DFT results

r2SCAN+rVV10 predicts that CsAuSe2 (space group C2/c) has a volume of the conventional unit cell of 529.6 Å³ and a number of atoms in the cell of 16.
revPBE predicts that K2S (space group Fm-3m, #225) has a cell volume (Z = 4) of 438.0 Å³.
LDA gives Al3InP3N (space group Pmm2, #25) a unit cell volume of 143.2 Å³ and a number of formula units Z of 1.
PBEsol gives CdZnMg2Te4 (space group Pm, #6) a volume of the conventional unit cell of 257.1 Å³, a number of formula units Z of 1 and a volume per atom of 32.14 Å³.
PBEsol gives TiHf2O6 (space group C2/m, #12) a unit cell volume of 242.0 Å³, a number of atoms in the cell of 18 and a volume per atom of 13.45 Å³.
r²SCAN predicts that LiNaK2SSe (space group Pmm2, #25) has a conventional cell volume of 152.0 Å³ and a number of atoms in the cell of 6.
PBEsol predicts that RuScP (space group P-62m, #189) has a conventional cell volume of 131.3 Å³, a number of atoms in the cell of 9 and a volume per atom of 14.59 Å³.
r²SCAN gives YCoGa2 (space group Cmmm) a unit cell volume (Z = 4) of 283.4 Å³.
r²SCAN predicts that PtK2Te2 (space group Immm, #71) has a unit cell volume (10 atoms) of 326.8 Å³ and a volume per atom of 32.68 Å³.
MACE-MPA-0 (machine-learned potential) predicts that CuAgCo (space group P3m1, #156) has a unit cell volume of 41.50 Å³, a number of formula units Z of 1 and a volume per atom of 13.83 Å³.
PET-MAD-S 1.6 (machine-learned potential) predicts that zircon-type VYO4 has a cell volume V (24 atoms) of 320.2 Å³.
HSEsol predicts that Bi2Cs3I6Cl3 (space group P-3m1, #164) has a conventional cell volume of 579.0 Å³, a number of formula units Z of 1 and a volume per atom of 41.36 Å³.
PET-OMat-S (machine-learned potential) gives 4H-SiC (space group P63mc) a conventional cell volume of 83.93 Å³ and a number of atoms in the cell of 8.
r²SCAN predicts that LiBa5Nb4O15 (space group R-3m) has a cell volume (hexagonal axes) of 1043 Å³, a number of atoms in the cell of 75 and a volume per atom of 13.91 Å³.
r²SCAN gives zircon-type VScO4 (space group I41/amd, #141) a cell volume (24 atoms) of 281.2 Å³.
EAM (force field) gives Ag7Cu (space group Fm-3m, #225) a cell volume V of 527.4 Å³ and a number of atoms in the cell of 32.
PBEsol predicts that CuCaP (space group P63/mmc, #194) has a unit cell volume of 107.1 Å³ and a number of atoms in the cell of 6.
PBEsol predicts that Li3SbO4 (space group P-43n, #218) has a volume of the conventional unit cell (Z = 2) of 175.5 Å³ and a volume per atom of 10.97 Å³.
r²SCAN predicts that Fe3Al (space group Immm) has a unit cell volume (Z = 2) of 97.52 Å³.
MACE-MPA-0 (machine-learned potential) gives Pb5SnC4Ge2 (space group P3m1, #156) a volume of the conventional unit cell (Z = 1) of 264.4 Å³.
r²SCAN predicts that Zn5TeSe4 (space group I-4m2) has a unit-cell volume of 476.8 Å³, a number of atoms in the cell of 20 and a volume per atom of 23.84 Å³.
r²SCAN gives Cu3RhY3 (space group C2/m, #12) a volume of the unit cell (Z = 4) of 565.3 Å³ and a volume per atom of 20.19 Å³.
HSE06 gives AuBa2Sb (space group Fm-3m, #225) a unit cell volume of 567.5 Å³ and a number of formula units Z of 4.
r²SCAN gives NbO2I (space group Pnma, #62) a unit cell volume of 320.6 Å³ and a number of formula units Z of 4.
revTPSS gives Cr2V (space group I4/mmm, #139) a volume of the unit cell (6 atoms) of 69.90 Å³.
HSE06 gives Mg2Ta2V2O9 (space group P-3c1) a cell volume (Z = 2) of 327.9 Å³.
r²SCAN gives beta-Sn a unit cell volume (4 atoms) of 110.3 Å³.
PBEsol predicts that Cs2PbBrI3 (space group Immm) has a volume of the unit cell (14 atoms) of 690.2 Å³.
TM gives WNb6Pd (space group I4/mmm) a unit cell volume (16 atoms) of 274.7 Å³.
r2SCAN+rVV10 gives Na2TlAg3Cl6 (space group C2/m) a unit-cell volume of 549.4 Å³, a number of atoms in the cell of 24 and a volume per atom of 22.89 Å³.
PBE gives Nb4CN3 (space group Pm-3m) a unit-cell volume (Z = 1) of 87.18 Å³.
HSE06+D3(BJ) predicts that PtSSe (space group R-3m, #166) has a unit cell volume (hexagonal axes, 18 atoms) of 338.7 Å³.